Simulation summary

Compound; Space group; Theory; Result
hafnium diselenide; No. 166; r²SCAN+D4; unit cell volume (hexagonal axes, 9 atoms) 254.2 Å³
GdAuSn; No. 186; PBE; "unit cell volume (Z = 2) 146.5 Å³; volume per atom 24.42 Å³"
NdNiGe₂; No. 63; r2SCAN; unit cell volume (16 atoms) 296.6 Å³
Pt₃Bi₂S₂; No. 12; r2SCAN; "unit cell volume 621.3 Å³; number of formula units Z 4; volume per atom 22.19 Å³"